First-principles data

At the r2SCAN+rVV10 level, CdC10N2H8I2 in Cmmm, No. 65 shows a ∂Eg/∂p of -153 meV/GPa, a computed change in band gap per unit volumetric strain of 2.25 eV, a computed logarithmic volume derivative of the minimum direct bandgap of 0.27 eV and a bulk modulus B of 14.7 GPa.
At the the relaxation of a second structure type (r2SCAN) level, intermetallic ScAgSn in F-43m, No. 216 shows an Eg(ZrBeSi-type) − Eg(original phase) at the DFT level of 0.00 eV and a relative volume change on going to the ZrBeSi-type phase of -7.3 %.
At the r²SCAN level, SrCoNiGe2 in I-4m2 shows a bulk modulus K of 71 GPa.
According to r2SCAN with HSE06 band edges, substitutional magnesium on the sodium site (MgNa) in AsNaO9W2 in P2_12_12_1, No. 19 (in the growth environment that most promotes this defect) (remark: further charges may be stable) has a defect formation energy E^f for a mid-gap Fermi level of 0.34 eV.
At the r²SCAN level, AsNbO6Sr in P312, No. 149 shows a closest As–O contact distance of 1.84 Å, a closest Nb–O contact distance of 1.99 Å and a closest Sr–O contact distance of 2.55 Å.
According to r2SCAN+rVV10, the barium scandium sulfide Ba3Sc2S6 in I4/mmm, No. 139 (for T = 300 K) has an intragranular κ_lat along the a axis (grain size 100 nm) of 2.2 W/m-K, a b-axis lattice thermal conductivity of a single 100 nm grain of 2.2 W/m-K and a c-axis κph within one 100 nm crystallite of 0.82 W/m-K.
According to r²SCAN, the iridium boride Ir2B in P6_3/mmc, No. 194 has a mean Bader effective charge QB of Ir of -0.20 e and a mean Bader effective charge QB of B of 0.40 e.
According to r2SCAN shifted to the HSE06 gap with spin–orbit coupling, ordered Mg0.5Cd0.5I2 in R-3m, No. 166 has a direct optical absorption onset E_onset at 1 μm⁻¹ of 3.86 eV, a computed offset of the absorption onset above the band gap of 0.84 eV, a direct optical absorption onset E_onset at 10 μm⁻¹ of 4.24 eV, an α_direct at λ = 589 nm of 0.00 per μm and an ideal solar cell efficiency for a 0.5 μm thick absorber with direct absorption only of 0.3 %.
At the r2SCAN+rVV10 level, Br8GePb3 in R-3m, No. 166 shows an electric field gradient Vzz at Ge of 1.89 ×10²¹ V/m², an asymmetry parameter η of the Ge EFG tensor of 0.00, a Ge quadrupolar coupling magnitude of 8.94 MHz and a highest Ge NQR frequency of 1.49 MHz.
At the r2SCAN+rVV10 level, C10H11NO3S in P-1, No. 2 shows an occupation n_2p per C atom of 2.9, a centre of gravity of the occupied C 2p states with respect to the top of the valence band of -4.25 eV, an occupation n_1s per H atom of 0.7, a centre of gravity of the occupied H 1s states with respect to the top of the valence band of -4.83 eV, an occupation n_2p per O atom of 4.6 and a centre of gravity of the occupied O 2p states with respect to the top of the valence band of -3.30 eV.
At the HSE06 level, the sodium rhodium tin oxide Na2Rh2SnO6 in C2/m, No. 12 shows a computed min. direct gap of 3.77 eV, a computed band gap in the presence of spin-orbit coupling of 3.67 eV and a computed direct gap Eg,dir with spin-orbit coupling included of 3.75 eV.
At the r²SCAN level, the silver gallium sulfide Ag3GaS3 in P2_1/c, No. 14 shows a closest Ga–S contact distance of 2.23 Å and a closest Ag–S contact distance of 2.49 Å.
According to r²SCAN, intermetallic Ta4Nb4Tc in I4/mmm, No. 139 has an orbital-resolved DOS at EF for Ta 5d (eV⁻¹ per Ta atom) of 0.84, an orbital-resolved DOS at EF for Nb 4d (eV⁻¹ per Nb atom) of 1.11 and an orbital-resolved DOS at EF for Tc 4d (eV⁻¹ per Tc atom) of 0.52.
According to r2SCAN+U, the cobalt fluoride CoF3 in P4/mbm, No. 127 has an electric field gradient Vzz at Co of 19.3 ×10²¹ V/m², an asymmetry parameter η of the Co EFG tensor of 0.29, a Co quadrupolar coupling magnitude of 196 MHz and a highest Co NQR frequency of 41.7 MHz.
According to r²SCAN, ZrNiAl2 in Cmcm has a g(EF) of 0.36 per eV per atom.
According to r²SCAN, intermetallic Sc2NiPt9 in P4/mmm, No. 123 has a bulk modulus K of 224 GPa.
At the LDA level, Al3As2InSb2 in R3m, No. 160 (under an applied pressure of 6 GPa) shows a computed Eg of 0.81 eV.
At the r2SCAN with HSE06 band edges level, interstitial Sr in SrMg2N2 in P-3m1 (remark: further charges may be stable) shows a (+2/+1) level relative to the valence band maximum of 2.86 eV, a (+2/+1) level's depth below the conduction band minimum of 0.05 eV, a (+1/0) level relative to the valence band maximum of 2.90 eV and a (+1/0) level's depth below the conduction band minimum of 0.01 eV.
At the r2SCAN+U level, the barium copper iron oxide Ba2Cu2FeO6 in C2/m, No. 12 shows an orbital-resolved DOS at EF for Ba 5d (eV⁻¹ per Ba atom) of 0.023, an orbital-resolved DOS at EF for Cu 3d (eV⁻¹ per Cu atom) of 0.29, an orbital-resolved DOS at EF for Fe 3d (eV⁻¹ per Fe atom) of 0.14 and an orbital-resolved DOS at EF for O 2p (eV⁻¹ per O atom) of 0.26.
According to HSE06 with spin–orbit coupling, holes in Sr2PtHfO6 in C2/m has a Seebeck coefficient α for a doping density of 1e+18/cm³ at 900 K of 828 μV/K, a Seebeck coefficient α for a doping density of 1e+19/cm³ at 900 K of 630 μV/K, a Seebeck coefficient α for a doping density of 1e+20/cm³ at 900 K of 431 μV/K and a Seebeck coefficient α for a doping density of 1e+21/cm³ at 900 K of 232 μV/K.
According to r2SCAN+U shifted to the HSE06 gap, the rubidium bismuth manganese fluoride RbBiMnF6 in P312, No. 149 has a direct optical absorption onset E_onset at 1 μm⁻¹ of 4.80 eV, a computed offset of the absorption onset above the band gap of 0.08 eV, a direct optical absorption onset E_onset at 10 μm⁻¹ of 6.32 eV, an α_direct at λ = 589 nm of 0.00 per μm and an ideal solar cell efficiency for a 0.5 μm thick absorber with direct absorption only of 0.0 %.
According to r²SCAN, intermetallic LaNiBi in F-43m, No. 216 has a frequency ω of the strongest infrared-active mode of 139 cm⁻¹, an integrated molar absorption coefficient of the strongest IR band of 139 km/mol, a total integrated IR intensity of 230 km/mol and a maximum polar-mode LO frequency ωLO of 145 cm⁻¹.
According to r²SCAN, Ba2CuSbO6 in I4/mmm has a density of states at the Fermi level with spin-orbit coupling of 0.07 per eV per atom.
According to r2SCAN+rVV10, As2O2Cl6 in P21/c has a volume of 23.0 Å3/atom.
According to r2SCAN+rVV10, the europium rhenium oxide EuRe2O8 in P-3m1, No. 164 has an E_VBM − E_VBM(opposite spin) of 4.09 eV and an opposite-spin conduction band edge above the CBM of 0.21 eV.
At the GGA-PBEsol level, the cesium sodium oxide CsNaO in P4/nmm, No. 129 shows a lowest zone-center optical phonon frequency (negative if imaginary) of 32.97 cm⁻¹, a relative permittivity εr (electronic contribution, averaged over directions) of 4.146 and a static refractive index n(0) averaged over directions of 2.036.
According to r²SCAN, InOPSe2Te in P1, No. 1 has a formation energy from the elements of -0.67 eV per atom.
According to DD-PBE0, ordered AlAs0.5Sb0.5 in P-4m2, No. 115 has a computed Eg of 1.14 eV.
According to r²SCAN, RhS2SeY4 in P2/m, No. 10 has an interband ε2 at 3 eV of 6.7 and an interband ε2 at 5 eV of 7.9.
At the r²SCAN level, BaSn3O4 in P-62c (at 300 K) shows a κL,a of 1.9 W/m-K, a lattice thermal conductivity κl in the b direction of 1.9 W/m-K and a lattice part of the thermal conductivity along c of 7.0 W/m-K.
At the r²SCAN level, Lu2CrH6 in Fm-3m shows a volume of 8.7 Å3/atom.
According to r2SCAN+rVV10, the silver indium telluride AgInTe2 in I-42d, No. 122 has an electric field gradient Vzz at Te of -25.5 ×10²¹ V/m² and an asymmetry parameter η of the Te EFG tensor of 0.70.